DFT results

Within DFT-r2SCAN, Co7Pt in #225 is found to have a volume of the unit cell of 370.2 Å³ and a number of formula units Z of 4.

Within DFT-PBE, Cr2Co21B6 in Fm-3m is found to have a cell volume V (116 atoms) of 1116 Å³.

NiGe3F6 in #156 was studied in r2SCAN+U, where its conventional cell volume (10 atoms) equals 210.3 Å³ and its volume per atom equals 21.03 Å³.

rock-salt silver chloride was studied in DFT-PBE, where its cell volume V (Z = 4) equals 177.6 Å³.

InGa5N4 in #115 was studied in DFT-r2SCAN, where its unit cell volume equals 135.1 Å³ and its number of atoms in the cell equals 10.

Heusler Ni2TiAl was studied in DFT-r2SCAN, where its volume of the conventional unit cell (Z = 4) equals 199.8 Å³ and its volume per atom equals 12.49 Å³.

Sn7Si3 in #44 was studied in vdW-DF, where its volume of the conventional unit cell equals 553.8 Å³ and its number of formula units Z equals 2.

Within r2SCAN+SOC, NaCu3SSe in #156 is found to have a unit cell volume of 130.2 Å³ and a number of formula units Z of 1.

NaLiSiO3 in #9 was studied in DFT-r2SCAN, where its unit cell volume equals 266.9 Å³ and its number of atoms in the cell equals 24.

YLuO3 in #167 was studied in SCAN, where its unit cell volume (hexagonal axes) equals 417.1 Å³ and its number of atoms in the cell equals 30.

Within DFT-r2SCAN, Cs2Ga2GeAs4 in #15 is found to have a cell volume V (36 atoms) of 1080 Å³ and a volume per atom of 29.99 Å³.

Within DFT-r2SCAN, Ni6Mn5Fe in #12 (remark: doubtful: it relaxed to a cell whose proportions differ from the given one's by over 8%) is found to have a unit cell volume of 297.0 Å³ and a number of formula units Z of 2.

ZrAl3C3 in P-6m2 was studied in DFT-r2SCAN, where its conventional cell volume equals 81.83 Å³ and its number of formula units Z equals 1.

Within DFT-r2SCAN, RhPd3 in #139 is found to have a volume of the conventional unit cell of 118.1 Å³ and a number of atoms in the cell of 8.

Within r2SCAN+rVV10, Sb2OS2 in Cmc21 is found to have a unit cell volume of 427.8 Å³ and a number of atoms in the cell of 20.

Within DFT-r2SCAN, Hf3ZrN4 in #65 is found to have a cell volume V of 187.4 Å³ and a number of atoms in the cell of 16.

Ti2NbN3 in #71 was studied in DFT-r2SCAN, where its unit cell volume (Z = 2) equals 118.9 Å³.

TaIr2Cu in #71 was studied in DFT-PBEsol, where its conventional cell volume equals 114.0 Å³ and its number of atoms in the cell equals 8.

Within HSE06+D3(BJ), TiAs2O6Cl2 in #147 is found to have a volume of the unit cell of 211.3 Å³ and a number of atoms in the cell of 11.

Mg2Hg3ZnS6 in P3m1 was studied in B1WC, where its unit-cell volume equals 278.6 Å³ and its number of atoms in the cell equals 12.

Within vdW-DF-C09, cubic Laves phase HfNi2 is found to have a conventional cell volume of 316.8 Å³ and a number of formula units Z of 8.

WMo7N8 in #187 was studied in DFT-PBE, where its unit-cell volume equals 161.6 Å³ and its number of atoms in the cell equals 16.

CuGeP2 in #115 was studied in r2SCAN+rVV10, where its unit cell volume (Z = 1) equals 73.24 Å³ and its volume per atom equals 18.31 Å³.

Within DFT-PBE, Be2(H2PO2)3(OH) in #5 is found to have a unit cell volume (38 atoms) of 608.0 Å³.